Simulation summary

Within DD-RSH-CAM, an In-on-Rb antisite (In_Rb) in In2O16Rb2Te6 [P-1] (remark: further charges may be stable) is found to have a transition level above valence band (+2/+1) of 2.55 eV, a transition level below conduction band (+2/+1) of 3.19 eV, a transition level above valence band (+1/0) of 2.56 eV and a transition level below conduction band (+1/0) of 3.17 eV.

Within DFT-HSE06, an O interstitial (O_i) in triclinic BO3Sm (remark: further charges may be stable; 4f levels left out) is found to have a transition level above valence band (0/-2) of 2.32 eV and a transition level below conduction band (0/-2) of 4.65 eV.

A Sr interstitial (Sr_i) in O9Sr4Ta2 [P63/m] was studied in DFT-HSE06 (remark: further charges may be stable), where its transition level above valence band (+2/+1) equals 4.35 eV, its transition level below conduction band (+2/+1) equals 1.54 eV, its transition level above valence band (+1/0) equals 4.49 eV and its transition level below conduction band (+1/0) equals 1.40 eV.

A substitutional O impurity at the Te site (O_Te) in TeZn [P63mc] (2b site (1/3, 2/3, 0.84)) was studied in DFT-HSE06, where its transition level above valence band (0/-1) equals 1.97 eV and its transition level below conduction band (0/-1) equals 0.35 eV.

A substitutional F impurity at the O site (F_O) in ordered Mg0.75Zn0.25O [Cm] (on the 2a site, fractional coordinates 0.3, 0, 0.3) was studied in DFT-HSE06 (remark: further charges may be stable), where its transition level above valence band (+1/0) equals 4.21 eV and its transition level below conduction band (+1/0) equals 0.11 eV.

A substitutional Co impurity at the Zn site (Co_Zn) in AlCuTe4Zn2 [I-42m] was studied in r2SCAN+rVV10 with HSE06 band edges, where its transition level above valence band (0/-1) equals 1.29 eV and its transition level below conduction band (0/-1) equals 0.97 eV.

Within r2SCAN with HSE06 band edges, an O interstitial (O_i) in ordered Hf0.75Zr0.25O2 [P1] is found to have a transition level above valence band (+2/+1) of 0.09 eV, a transition level below conduction band (+2/+1) of 5.69 eV, a transition level above valence band (+1/0) of 0.78 eV, a transition level below conduction band (+1/0) of 5.00 eV, a transition level above valence band (0/-2) of 2.22 eV and a transition level below conduction band (0/-2) of 3.56 eV.

Within DD-RSH-CAM, H in an interstitial position (H_i) in Al2As3In [Cc] is found to have a transition level above valence band (+1/-1) of 1.11 eV and a transition level below conduction band (+1/-1) of 1.06 eV.

A missing S atom (v_S) in Ge2P2S6 [Pc] (on the 2a site, fractional coordinates 0.97, 0.23, 0.55) was studied in r2SCAN+rVV10 with HSE06 band edges (remark: further charges may be stable), where its transition level above valence band (-1/-2) equals 2.51 eV and its transition level below conduction band (-1/-2) equals 0.38 eV.

A substitutional Ga impurity at the Ti site (Ga_Ti) in Al4O8Ti [C2/m] was studied in DFT-HSE06 (remark: further charges may be stable), where its transition level above valence band (+1/0) equals 0.36 eV, its transition level below conduction band (+1/0) equals 3.82 eV, its transition level above valence band (0/-1) equals 0.93 eV and its transition level below conduction band (0/-1) equals 3.25 eV.

Within r2SCAN with HSE06 band edges, a substitutional F impurity at the O site (F_O) in O2TeY2 [I4/mmm] (remark: further charges may be stable) is found to have a transition level above valence band (+1/0) of 1.60 eV and a transition level below conduction band (+1/0) of 0.05 eV.

A Ta-on-Co antisite (Ta_Co) in CoO6Sr2Ta [Fm-3m] was studied in DFT-HSE06, where its transition level above valence band (+2/+1) equals 3.05 eV and its transition level below conduction band (+2/+1) equals 0.93 eV.